First-principles data

compound, space group, method, result
Ga₉Fe₂Gd, P6/mmm, PBE+U, unit-cell volume (12 atoms) 205.7 Å³
ordered LaP₀.₈As₀.₂, Immm, r²SCAN, unit-cell volume 566.7 Å³; number of atoms in the cell 20
Fr₂PI₅, I4mm, r²SCAN, unit-cell volume 804.3 Å³; number of atoms in the cell 16
UB₈, R3̄m, PBE, unit-cell volume (hexagonal axes) 214.9 Å³; number of formula units Z 3
Sn6S2PoTe3, C2/m, r²SCAN, unit-cell volume (24 atoms) 727.4 Å³
DyKSiO₄, Pnma, r²SCAN, unit-cell volume (28 atoms) 403.2 Å³
LaNiSn3, Cmmm, r2SCAN+rVV10, unit-cell volume (Z = 4) 480.0 Å³; volume per atom 24.00 Å³
Ge2Sc2Te5, P3m1, rev-vdW-DF2, unit-cell volume (Z = 2) 515.7 Å³
SrLi₂GeSe₄, I4̄2m, PBEsol, unit-cell volume (16 atoms) 377.2 Å³
Mo₃HfN₄, P2/m, PBE, unit-cell volume (8 atoms) 84.13 Å³
CdZnMg₂Se₄, Cm, PET-OMat-S (machine-learned potential), unit-cell volume (16 atoms) 428.7 Å³
Nb₂S₅, P2₁/m, r2SCAN+rVV10, unit-cell volume (Z = 2) 272.7 Å³
Ga₂Ni₄Pr₃, C2/m, r²SCAN, unit-cell volume (Z = 2) 344.0 Å³
TiZnO₃, Imma, rigid-ion Morse (force field), unit-cell volume (Z = 4) 203.5 Å³; volume per atom 10.17 Å³
Ba₃As₂, P3̄m1, N12, unit-cell volume 183.7 Å³; number of formula units Z 1
Pt₃Mg₃Ge, R3̄m, mBEEF, unit-cell volume (hexagonal axes) 351.1 Å³; number of atoms in the cell 21; volume per atom 16.72 Å³